DFT results

Formula & Space group & Case & Method & Remark & Result \\
\hline
orthorhombic Nb2O2(SO4)3 & Pna21, #33 & - & r²SCAN & - & Bader partial charge averaged over Nb sites 2.84 e; Bader partial charge averaged over S sites 4.13 e; Bader partial charge averaged over O sites -1.29 e \\
rhombohedral Y2Ru3Ga & R-3m, #166 & - & r²SCAN + SOC & - & spin magnetization 0.22 T \\
monoclinic Y6CoPt2 & P21/c, #14 & - & r²SCAN & - & Drude plasma energy ħΩ_p 1.86 eV; √⟨v_F²⟩ 2.08 ×10⁵ m/s; resistivity–mean free path product (ρλ) 32.0 ×10⁻¹⁶ Ω m²; lowest Drude plasma frequency 1.80 eV; largest principal plasma frequency 1.92 eV; product of resistivity and electron mean free path along the most favourable axis 29.5 ×10⁻¹⁶ Ω m² \\
orthorhombic CICl2F3 & Cmce, #64 & - & r²SCAN+rVV10 & - & splitting of the top two valence bands 0.00 eV \\
In5As4Sb & R3m & - & GGA-PBEsol & - & formation enthalpy -0.16 eV/atom \\
beta-NbH & - & - & r²SCAN & - & compression modulus 189 GPa \\
monoclinic LuY3O6 & C2, #5 & O vacancy defect (Vac(O)), site 4c at 0.14 0.38 0.26 & r²SCAN with HSE06 band edges & - & N_unpaired (q = +2) 0.00; N_unpaired (q = +1) 1; N_unpaired (q = 0) 0.00; N_unpaired (q = -1) 1 \\
orthorhombic Sb2S3(100) with a half-Heusler ThNiSn(110) overlayer & - & - & r²SCAN+rVV10 with HSE06 band edges & - & valence band offset ΔEv (positive if lower in Sb2S3) 1.24 eV; conduction band offset ΔEc (positive if lower in Sb2S3) -0.314 eV \\
rhombohedral NaZnBi6 & R3m, #160 & - & r²SCAN & - & volumetric mass density 8.34 g/cm3; formation energy ΔEcp relative to the most competing phases 30 meV/atom; energy of cohesion 2.11 eV/atom; D(EF) 0.12 per eV per atom \\
tetragonal La2NiZnC & P4/mmm, #123 & - & r²SCAN & - & absolute value of eQV_zz/h at the nickel nucleus 22.5 MHz; highest NQR transition frequency for Ni 11.3 MHz; electric field gradient Vzz at Zn -1.54 ×10²¹ V/m²; ηQ(Zn) 0.00; absolute value of eQV_zz/h at the zinc nucleus 4.54 MHz; highest NQR transition frequency for Zn 1.36 MHz \\
tetragonal Pd7InGe2 & I4/mmm, #139 & - & r²SCAN & - & Drude plasma energy ħΩ_p 4.75 eV; √⟨v_F²⟩ 6.72 ×10⁵ m/s; resistivity–mean free path product (ρλ) 15.8 ×10⁻¹⁶ Ω m²; lowest Drude plasma frequency 4.49 eV; largest principal plasma frequency 5.24 eV; product of resistivity and electron mean free path along the most favourable axis 12.6 ×10⁻¹⁶ Ω m² \\
monoclinic Cs4H4SeS3 & Cm, #8 & - & r²SCAN & - & formation enthalpy -0.91 eV/atom \\
Mg3Rh2Hg & C2/m & - & r²SCAN & - & magnetic moment per atom 0.00 μ_B/atom \\
TlAgSe & Pnma & holes & r²SCAN + SOC & The undoped crystal's own electrons and holes change the coefficient by 10 μV/K or more up to 10¹⁸ per cm³ at 600 K and up to 10¹⁹ at 900 K, and the second set's often at heavier doping and lower temperature too. Those values, of which some even have their sign reversed, hang on the gap, and on giving electrons and holes the same relaxation time. r2SCAN usually makes a gap too narrow. HSE06 gives these bands a gap of 0.99 eV & thermoelectric power (TEP) at 900 K with doping of 1e+18 per cubic centimetre -16 μV/K; thermoelectric power (TEP) at 900 K with doping of 1e+19 per cubic centimetre 485 μV/K; thermoelectric power (TEP) at 900 K with doping of 1e+20 per cubic centimetre 341 μV/K; thermoelectric power (TEP) at 900 K with doping of 1e+21 per cubic centimetre 162 μV/K \\
tetragonal YCo2NiB & P4/mmm, #123 & - & r²SCAN & - & mean atomic spin moment of cobalt including its induced spin density 0.94 Bohr magnetons \\
Pt2NiAgCo8 & P2/m & +1% uniaxial strain along [010] & GGA-PBEsol & - & a-axis length 5.134 Å; cell parameter along the b axis 3.597 Å; c-axis length 8.115 Å; volumetric mass density 11.99 g/cm3; average nearest-neighbour interatomic distance 2.450 Å; minimum distance from Ag to its nearest neighbors 2.567 Å \\
monoclinic BaSb3 & C2/m, #12 & - & r²SCAN+rVV10 & - & Bader partial charge averaged over Ba sites 1.30 e; Bader partial charge averaged over Sb sites -0.43 e \\
orthorhombic W2RuB12 & Immm, #71 & - & SCAN & - & volume per atom 8.4 Å³ per atom \\
w-AlN & - & at 600 K & r²SCAN & - & lattice thermal conductivity κL 130 W/(m K); isotopically pure lattice thermal conductivity 130 W/(m K); lattice thermal conductivity including grain-boundary scattering (100 nm grains) 64 W/(m K); lattice thermal diffusivity (D_lat) 37 mm²/s; constant-volume heat capacity 3.44 MJ/(m³ K); specific-heat-weighted anharmonic phonon linewidth in percent of frequency 0.49 \\
Ca3AsP2 & P-62m & - & r²SCAN+rVV10 & - & electron DOS effective mass 0.93 m0; effective density of states in the conduction band at 300 K 2.3e+19 cm^-3; gap to the next-higher conduction band 0.03 eV; effective mass (holes) 0.53 m0; valence-band density-of-states effective mass 0.84 m0; 300 K effective density of valence-band states NV 1.9e+19 cm^-3 \\
tetragonal EuRuB & P4/nmm, #129 & - & r²SCAN+rVV10 & - & nearest-neighbour bond length d(Ru–B) 2.10 Å; nearest-neighbour bond length d(Eu–B) 3.06 Å \\
CaC2-III & - & - & r²SCAN+rVV10 & - & magnetic moment per atom 0.00 μ_B/atom \\
Sr7Zr(BO3)6 & R-3 & B vacancy & r²SCAN with HSE06 band edges & - & spectral width of the emission at T = 300 K (h⁺ capture, initial q = -3) 0.61 eV \\
monoclinic La4IrNSe2 & P2/m, #10 & - & r²SCAN+rVV10 & - & R(450 nm) 37 %; R(550 nm) 29 %; R(633 nm) 25 %; R(650 nm) 25 % \\